Calculated properties

[DFT-r2SCAN] ErRu3O9 in R-3m: crystallographic density D_x = 6.26 g/cc
[PBEsol with spin–orbit coupling] Sr2PdAu3Al4 in No. 115: phonon energy at 50% accumulation of the 77 K electrical resistivity = 6.9 meV
[HSE06 with spin–orbit coupling] monoclinic SiAs in No. 12: undoped Seebeck coefficient at 900 K in the density-of-states scattering model = 94 uV/K
[DFT-r2SCAN] LuGa2Al4P7 in Imm2, at 1 GPa: V/N = 21.3 A^3/atom
[r2SCAN+D3(BJ)] V3Zn6Al2Ga in No. 12: DOS within ~0.4 eV of E_F = 0.324 states/eV per atom
[DFT-r2SCAN] Ca2RhN2 in No. 139: colour parameter L* = 73, a* value = -5, b* = -1, chroma C* = 5
[r2SCAN+rVV10] PNTe in Pca21: calculated energy band gap = 0.00 eV
[DFT-r2SCAN] Bi2Mn2O3Se2 in No. 139: largest altermagnetic band splitting = 1.41 eV, average altermagnetic spin splitting = 0.607 eV, stabilization energy of the best altermagnetic state over the best non-altermagnetic state = 1.9 meV per magnetic atom
[r2SCAN+D4] AgBiF4 in No. 141: softest optical mode frequency at q = 0 (negative if unstable) = 65.95 cm-1, ⟨ε_∞⟩ = 3.192, directionally averaged long-wavelength refractive index = 1.787, double refraction (n_e − n_o) = 0.026
[DFT-r2SCAN] BaFe2As2 in I4/mmm, (001) surface, ending in half a plane of Ba over As: E_surf = 0.67 J/m^2
[r2SCAN+rVV10] beta-SnSe in Cmcm: calculated energy band gap = 0.29 eV; vs measured: SnSe (Pnma): band gap 0.9 eV (approximate)
[r2SCAN+rVV10 with HSE06 band edges] film of PtTe(0001) [R-3m] on SrCl2(110) [Fm-3m] (remark: this method failed a lab check: a barrier's change between two metals on one substrate): n-SBH = 4.06 eV, p-SBH = 2.59 eV
[r2SCAN and PBEsol+U] NH4MnAs3S6 in No. 146 (remark: signs depend on the cell's orientation): e11 coefficient = -0.06 C/m2, e14 coefficient = -0.05 C/m2, e15 coefficient = -0.26 C/m2, e22 coefficient = -0.01 C/m2, e31 coefficient = -0.08 C/m2, e33 coefficient = -0.37 C/m2
[DFT-HSE06] KCd2Cl5 in No. 63: calculated energy band gap = 4.17 eV
[DFT-r2SCAN] Ti8CrGa2 in No. 71: incompressibility = 105 GPa
[r2SCAN+rVV10] Ta2GaC(0001) [P63/mmc]/ScPt3(111) [Pm-3m] interface: work of separation (WoS) = 4.99 J/m^2, minimum distance across the interface d_min = 2.55 Å, junction contact potential = 0.10 eV
[r2SCAN+rVV10 shifted to the HSE06 gap] LaAl3Br12 in No. 152: optical absorption edge at 1 μm⁻¹ (direct transitions only) = 4.91 eV, calculated optical absorption onset relative to E_g = 0.05 eV, optical absorption edge at 10 μm⁻¹ (direct transitions only) = 5.80 eV, direct-transition absorption coefficient α(589 nm) = 0.00 per μm, theoretical maximum power conversion efficiency of a 0.5 μm thick solar cell from direct absorption = 0.0 %
[r2SCAN+DMFT at 600 K with a fixed double counting, paramagnetic] Ti2Ni in No. 227: energy gap from paramagnetic DMFT = 0.0 eV, ratio of the DMFT effective mass to the band mass = 1.20, γ_DMFT per f.u. = 11.5 mJ/(mol K²), largest instantaneous local magnetic moment along one axis from DMFT = 1.62 μB, DMFT long-time local moment along one axis in the paramagnetic state, maximum over sites = 0.20 μB
[HSE06 with spin–orbit coupling] SrAlSi5O2N7 in No. 1, positive charge carriers (holes): thermoelectric power at 600 K and a carrier density of 1e+18 cm⁻³ = 690 uV/K, thermoelectric power at 600 K and a carrier density of 1e+19 cm⁻³ = 492 uV/K, thermoelectric power at 600 K and a carrier density of 1e+20 cm⁻³ = 296 uV/K, thermoelectric power at 600 K and a carrier density of 1e+21 cm⁻³ = 119 uV/K
[r2SCAN+rVV10] C13H11CoNO6 in P-1: mean Bader basin volume V_Bader of N = 12.1 Å^3, mean Bader basin volume V_Bader of H = 4.5 Å^3, mean Bader basin volume V_Bader of Co = 9.9 Å^3, mean Bader basin volume V_Bader of C = 9.2 Å^3, mean Bader basin volume V_Bader of O = 16.5 Å^3
[DFT-r2SCAN] ScAuGa in No. 189: mean ε2 over 800–2500 nm (interband only, no Drude term) = 24
[r2SCAN+rVV10 with HSE06 band edges] LaSbS2Br2 in No. 14, Sb-site Sn (Sn_Sb), site 4e at 0.23 0.66 0.95 (remark: further charges may be stable): ε(+1/-1) − E_v = 0.96 eV, E_c − ε(+1/-1) = 2.03 eV
[HSE06 with spin–orbit coupling] junction between Cd0.75Zn0.25Te and Cd0.9375Zn0.0625Te on CdTe(001): ΔE_c (Cd0.9375Zn0.0625Te relative to Cd0.75Zn0.25Te) = -0.062 eV, ΔE_v (Cd0.75Zn0.25Te relative to Cd0.9375Zn0.0625Te) = 0.043 eV, calculated energy gap of Cd0.75Zn0.25Te = 1.287 eV, calculated energy gap of Cd0.9375Zn0.0625Te = 1.268 eV
[r2SCAN+U shifted to the HSE06 gap] Ca2FeGaO5 in No. 62: static refractive index n(0) = 1.95, high-frequency dielectric constant ε_∞ = 3.81, index of refraction n for 589 nm light = 2.01, long-wavelength birefringence = 0.061, double refraction for 589 nm light = 0.075, reciprocal dispersive power = 22